DFT results

Crystal  Symmetry  Case  Theory  Result
Ni2CoLa  R3m, No. 160  -  DFT-r2SCAN  ħω_p (intraband, unscreened) 3.49 eV; minimum principal-axis bare plasma energy ħω_p,min 2.17 eV; lowest plasmon excitation energy 9.01 eV; −Re(ε)/Im(ε) at a wavelength of 633 nm 0.06; solar absorptivity of the opaque material 39 %; fraction of daylight transmitted by a 10-nm-thick film 25 %
AlGaB2P4  Amm2, No. 38  -  PET-MAD-S 1.6 (machine-learned potential)  frequency of the lowest Γ-point optical mode (negative values denote imaginary frequencies) 118.8 cm⁻¹
bismuth copper oxytelluride (100) surface  P4/nmm, No. 129  top layer BiCuOTe, then BiCuOTe  DFT-r2SCAN  half the trace of the surface stress tensor (tensile positive) 0.1 N/m
Sn2Ba  Fd-3m, No. 227  -  DFT-r2SCAN  elastic stiffness constant C11 73.7 GPa; elastic stiffness constant C12 22.6 GPa; elastic stiffness constant C44 24.4 GPa
Li3PS4  Pmn21  (100) surface, ending in Li over S, from the bulk band edges  DFT-r2SCAN  surface electron affinity (EA) 3.17 eV
EuCs2Cl4  I4/mmm, No. 139  -  r2SCAN+rVV10 shifted to the HSE06 gap  real part of the refractive index at 589 nm with the electric field perpendicular to c 1.65; refractive index along the c axis at 589 nm 1.62
CrAsS3  Pnma  -  r2SCAN+rVV10  vibrational Helmholtz free energy at 50 K 43 meV atom⁻¹; vibrational Helmholtz free energy at 100 K 40 meV atom⁻¹; vibrational Helmholtz free energy at 200 K 27 meV atom⁻¹; vibrational Helmholtz free energy at 298 K 3 meV atom⁻¹; vibrational Helmholtz free energy at 600 K -109 meV atom⁻¹; vibrational Helmholtz free energy at 1000 K -316 meV atom⁻¹
Y3LiNa2Se6  C2/m, No. 12  -  r2SCAN+rVV10  average frequency weighted by the Na partial VDOS 159 cm⁻¹; average frequency weighted by the Li partial VDOS 148 cm⁻¹; average frequency weighted by the Y partial VDOS 144 cm⁻¹; average frequency weighted by the Se partial VDOS 135 cm⁻¹